Calculated properties

- cesium thallium silver bromide Cs3Tl2AgBr9 (P-3m1): r²SCAN+rVV10 unscreened Drude plasma frequency ħω_p 2.02 eV, minimum Drude plasma frequency over polarization directions 1.72 eV, energy of the lowest plasmon mode 18.81 eV, onset of interband transitions 0.78 eV, solar energy absorption of an opaque layer 80 %, fraction of daylight transmitted by a 10-nm-thick film 71 %
- BaPtBi intermetallic (Imma): r²SCAN+rVV10 unscreened Drude plasma frequency ħω_p 4.05 eV, minimum Drude plasma frequency over polarization directions 1.20 eV, energy of the lowest plasmon mode 10.19 eV, solar energy absorption of an opaque layer 52 %, spectral extent of optical hyperbolicity 0.22 eV
- silver copper selenide AgCu8Se6 (R-3): r²SCAN unscreened Drude plasma frequency ħω_p 2.47 eV, minimum Drude plasma frequency over polarization directions 1.57 eV, energy of the lowest plasmon mode 16.29 eV, solar energy absorption of an opaque layer 67 %, fraction of daylight transmitted by a 10-nm-thick film 62 %, spectral extent of optical hyperbolicity 0.00 eV
- ScAl7 intermetallic (Fm-3m): r²SCAN unscreened Drude plasma frequency ħω_p 7.40 eV, energy of the lowest plasmon mode 15.73 eV, localized surface plasmon resonance quality factor −ε_1/ε_2 at 633 nm 0.82, solar energy absorption of an opaque layer 22 %, fraction of daylight transmitted by a 10-nm-thick film 12 %, average interband contribution to Im(ε) in the 800–2500 nm range 57
- Ca2Ag3ZnAl4 intermetallic (P-4m2): r²SCAN unscreened Drude plasma frequency ħω_p 6.19 eV, minimum Drude plasma frequency over polarization directions 5.77 eV, energy of the lowest plasmon mode 11.46 eV, localized surface plasmon resonance quality factor −ε_1/ε_2 at 633 nm 0.76, solar energy absorption of an opaque layer 28 %, fraction of daylight transmitted by a 10-nm-thick film 33 %
- BaMg2PdZn intermetallic (P4/mmm): r²SCAN unscreened Drude plasma frequency ħω_p 3.75 eV, minimum Drude plasma frequency over polarization directions 3.66 eV, energy of the lowest plasmon mode 9.74 eV, solar energy absorption of an opaque layer 51 %, fraction of daylight transmitted by a 10-nm-thick film 31 %, spectral extent of optical hyperbolicity 0.00 eV
- Y5ZrBi6 (C2/m): r²SCAN+rVV10 unscreened Drude plasma frequency ħω_p 2.87 eV, minimum Drude plasma frequency over polarization directions 2.76 eV, energy of the lowest plasmon mode 15.15 eV, solar energy absorption of an opaque layer 58 %, fraction of daylight transmitted by a 10-nm-thick film 29 %, spectral extent of optical hyperbolicity 0.00 eV
- LaPd3Zn2 (P6/mmm): r²SCAN unscreened Drude plasma frequency ħω_p 4.69 eV, minimum Drude plasma frequency over polarization directions 3.59 eV, energy of the lowest plasmon mode 8.22 eV, localized surface plasmon resonance quality factor −ε_1/ε_2 at 633 nm 0.26, solar energy absorption of an opaque layer 37 %, fraction of daylight transmitted by a 10-nm-thick film 28 %
- MnNiCu2 intermetallic (I4/mmm): r²SCAN unscreened Drude plasma frequency ħω_p 6.16 eV, minimum Drude plasma frequency over polarization directions 5.96 eV, energy of the lowest plasmon mode 11.35 eV, localized surface plasmon resonance quality factor −ε_1/ε_2 at 633 nm 0.00, solar energy absorption of an opaque layer 39 %, fraction of daylight transmitted by a 10-nm-thick film 22 %
- ZrNbSn intermetallic (I4/mmm): r²SCAN unscreened Drude plasma frequency ħω_p 3.84 eV, minimum Drude plasma frequency over polarization directions 3.38 eV, energy of the lowest plasmon mode 16.61 eV, localized surface plasmon resonance quality factor −ε_1/ε_2 at 633 nm 0.09, solar energy absorption of an opaque layer 44 %, fraction of daylight transmitted by a 10-nm-thick film 23 %
- ScZr4 intermetallic (I4/m): r²SCAN unscreened Drude plasma frequency ħω_p 4.22 eV, energy of the lowest plasmon mode 7.65 eV, localized surface plasmon resonance quality factor −ε_1/ε_2 at 633 nm 0.29, solar energy absorption of an opaque layer 37 %, fraction of daylight transmitted by a 10-nm-thick film 27 %, spectral extent of optical hyperbolicity 0.00 eV
- calcium rhodium gold germanide Ca2RhAu3Ge4 (P-4m2): r²SCAN unscreened Drude plasma frequency ħω_p 4.87 eV, minimum Drude plasma frequency over polarization directions 3.74 eV, energy of the lowest plasmon mode 13.54 eV, localized surface plasmon resonance quality factor −ε_1/ε_2 at 633 nm 0.66, solar energy absorption of an opaque layer 36 %, fraction of daylight transmitted by a 10-nm-thick film 42 %